CaIr2Si2 in I4/mmm, elements: metals by r²SCAN -> ΔE for the lowest-energy site swap of two unlike atoms 3.95 eV
WTe2 in R3m, elements: metals by r²SCAN+rVV10 -> ΔE for the lowest-energy site swap of two unlike atoms 6.24 eV
orthorhombic dicalcium stannide, elements: metals by r²SCAN+rVV10 (remark: another defect is cheaper) -> ΔE for the lowest-energy site swap of two unlike atoms 4.39 eV
HoBiS3 in Pnma, elements: metals by r²SCAN+rVV10 -> ΔE for the lowest-energy site swap of two unlike atoms -0.19 eV